First-principles data

r2SCAN gives the (0001) surface plane of PbHf2C MAX phase (remark: on the Hf side of (0001), next to Hf) a kinetic barrier to dissociation of surface-bound H2O with the r2SCAN meta-GGA of 0.21 eV, a DFT-r2SCAN energy of side-by-side H2O dissociation products of -4.50 eV and an ETS for H2O dissociation in r2SCAN of -0.668 eV.
r2SCAN predicts that the (0 0 1) surface plane of Pb6Hf15C10 (C2/m) (remark: on (001), next to Pb) has a kinetic barrier to dissociation of surface-bound H2O with the r2SCAN meta-GGA of 1.85 eV, an energy barrier for dissociating gaseous H2O on the surface (r²SCAN) of 1.75 eV, a DFT-r2SCAN energy of side-by-side H2O dissociation products of 1.41 eV and an ETS for H2O dissociation in r2SCAN of 1.75 eV.